Computed values

LiNiZnGa in F-43m, no. 216
functional: r²SCAN
λ_dip (reflectance): 490 nm
R at the reflectance dip: 42 %

Ca2ZnGa in P4/mmm, no. 123
functional: r²SCAN
λ_dip (reflectance): 530 nm
R at the reflectance dip: 52 %

NiSn in P63/mmc
functional: r²SCAN
λ_dip (reflectance): 440 nm
R at the reflectance dip: 46 %

Ca2RhP in R3m, no. 160
functional: r2SCAN+rVV10
λ_dip (reflectance): 520 nm
R at the reflectance dip: 34 %